Computed values

Q: What does r2SCAN meta-GGA give for Ba7 La1 (space group Fm$\bar{3}$m)?
A: The interstitial electron count per f.u. is 0.14.

Task: estimate the r2SCAN meta-GGA result for Pd3 Si2 Sr1 (space group P6/mmm).
Answer: imaginary dielectric function ε$_{2}$ (interband only) at 3 eV 6.2 and imaginary dielectric function ε$_{2}$ (interband only) at 5 eV 5.7

Task: estimate the r²SCAN+U result for F4 K1 Mn1 (space group P2$_{1}$/c).
Answer: effective density of states at the valence band edge at 300 K 2.3e+20 per cm³, spacing between the uppermost valence band and the next one of like spin 0.47 eV and energy distance to the opposite-spin VBM 2.32 eV

Q: What does r²SCAN+rVV10 give for Cs2 P1 S4 (space group P2$_{1}$/m)?
A: The ΔH$_{f}$ is -0.91 eV atom⁻¹.

Q: What does r2SCAN meta-GGA give for O2 Te1 Y2 (space group I4/mmm)?
A: The bulk modulus K is 86 GPa.

Task: estimate the DFT (PBEsol) result for Al4 Cd1 O8 Zn1 (space group F$\bar{4}$3m).
Answer: volume per atom 10.0 A^3/atom

Task: estimate the r2SCAN meta-GGA result for Ba2 Ca1 H6 O16 P4 (space group P2$_{1}$/c).
Answer: CBM effective mass 0.50 mₑ

Task: estimate the DFT-LDA result for the (100) surface of Li3Sr3Ni4N4 (space group Immm) (no spin).
Answer: electron work function 3.30 eV